Simulation summary

At the r2SCAN+rVV10 level, In₂Sn₂Bi (space group P3̄m1, trigonal) shows a NN In–Sn separation of 3.32 Å and a closest Bi–Bi contact distance of 3.40 Å.
At the r²SCAN level, Heusler ScPd₂Al shows a frequency of the most intense Raman mode of 101 cm-1.